First-principles data

VW2CN2 (C2, monoclinic), at p = 5 GPa; PBEsol+DMFT; electronic specific-heat coefficient γ: 5.922 mJ/(mol K²)
YRuIr intermetallic (Imma, orthorhombic); PBEsol+DMFT; electronic specific-heat coefficient γ: 9.105 mJ/(mol K²)
Ir3Rh2 intermetallic (I4/mmm, tetragonal); PBEsol+DMFT; electronic specific-heat coefficient γ: 14.230 mJ/(mol K²)
V6N (vanadium nitride) (P-31m, trigonal), fixed Mn6N cell; PBEsol+DMFT; electronic specific-heat coefficient γ: 27.685 mJ/(mol K²)
Ti2Cr2CN3 (R-3m, rhombohedral), (11-20) surface, 5.9-Å-thick slab; PBEsol+DMFT; electronic specific-heat coefficient γ: 28.352 mJ/(mol K²)
Ti6Al3CN2 (C2/m, monoclinic), fixed Hf6Al3CN2 cell; PBEsol+DMFT; electronic specific-heat coefficient γ: 23.00 mJ/(mol K²)
hexagonal close-packed rhodium (Rh); PBEsol+DMFT; electronic specific-heat coefficient γ: 4.731 mJ/(mol K²); vs measured: Rh (Fm-3m): Sommerfeld coefficient 4.9 mJ/(mol K²) (from 1.2 to 2.0 K data)
W2CoIr3 intermetallic (R-3m, rhombohedral), fixed Nb2CoIr3 cell; PBEsol+DMFT; electronic specific-heat coefficient γ: 32.886 mJ/(mol K²)
VNi3Se4 (P-42m); PBEsol+DMFT; electronic specific-heat coefficient γ: 42.232 mJ/(mol K²)
Cu4SSeTe2 (P3m1), +1% biaxial strain in the (10-10) plane; PBEsol+DMFT; electronic specific-heat coefficient γ: 12.680 mJ/(mol K²)
LaCoSi2 (Cmcm); PBEsol+DMFT; electronic specific-heat coefficient γ: 5.904 mJ/(mol K²)
Ta2CrFe3 (R-3m); PBEsol+DMFT; electronic specific-heat coefficient γ: 25.512 mJ/(mol K²)
IrCo4 (I4/m); PBEsol+DMFT; electronic specific-heat coefficient γ: 54.65 mJ/(mol K²)
TaRu2In intermetallic (Fm-3m, cubic); PBEsol+DMFT; electronic specific-heat coefficient γ: 0.816 mJ/(mol K²)
cobalt antimony sulfide (CoSbS) (P2_1/c, monoclinic); PBEsol+DMFT; electronic specific-heat coefficient γ: 0.888 mJ/(mol K²)
Co6N (cobalt nitride) (P-31m, trigonal); PBEsol+DMFT; electronic specific-heat coefficient γ: 125.16 mJ/(mol K²)
ScZnNiIn intermetallic (F-43m, cubic); PBEsol+DMFT; electronic specific-heat coefficient γ: 5.216 mJ/(mol K²)
dicobalt silicide (Co2Si) (Fm-3m, cubic); PBEsol+DMFT; electronic specific-heat coefficient γ: 16.749 mJ/(mol K²)
PdAu2 intermetallic (Cmmm, orthorhombic); PBEsol+DMFT; electronic specific-heat coefficient γ: 2.007 mJ/(mol K²)
MnCo2Al2Ga2 intermetallic (P4mm, tetragonal); PBEsol+DMFT; electronic specific-heat coefficient γ: 37.660 mJ/(mol K²)
SrIrFeGe2 (strontium iridium iron germanide) (F222, orthorhombic); PBEsol+DMFT; electronic specific-heat coefficient γ: 22.965 mJ/(mol K²)
Co2RhAl3 intermetallic (P4/mmm, tetragonal); PBEsol+DMFT; electronic specific-heat coefficient γ: 9.750 mJ/(mol K²)
CoRuAgCu intermetallic (Pmm2, orthorhombic); PBEsol+DMFT; electronic specific-heat coefficient γ: 52.24 mJ/(mol K²)
FeNiSe4 (C2/m), sheet, 2 layers; PBEsol+DMFT; electronic specific-heat coefficient γ: 43.818 mJ/(mol K²)
ordered VSe1.25S0.75 (Cm, monoclinic); PBEsol+DMFT; electronic specific-heat coefficient γ: 9.969 mJ/(mol K²)
1T-niobium ditelluride (NbTe2), +0.75% uniaxial deformation along [11-20]; PBEsol+DMFT; electronic specific-heat coefficient γ: 5.604 mJ/(mol K²); vs measured: unstrained NbTe2 (C2/m): Sommerfeld coefficient 3 mJ/(mol K²)
Ba2SrRuSb2O6 (P-3m1, trigonal); PBEsol+DMFT; electronic specific-heat coefficient γ: 7.24 mJ/(mol K²)
Ir3RuO8 (iridium ruthenium oxide) (R-3, rhombohedral); PBEsol+DMFT; electronic specific-heat coefficient γ: 33.67 mJ/(mol K²)
TiIrCo4 (F-43m), +1.2% uniaxial strain along [001]; PBEsol+DMFT; electronic specific-heat coefficient γ: 88.20 mJ/(mol K²)
Ni2AuIn (Pm-3m); PBEsol+DMFT; electronic specific-heat coefficient γ: 8.116 mJ/(mol K²)
Sc4IrCoNi2 (R-3m); PBEsol+DMFT; electronic specific-heat coefficient γ: 12.952 mJ/(mol K²)
Ni2CuIn intermetallic (I4/mmm, tetragonal); PBEsol+DMFT; electronic specific-heat coefficient γ: 4.236 mJ/(mol K²)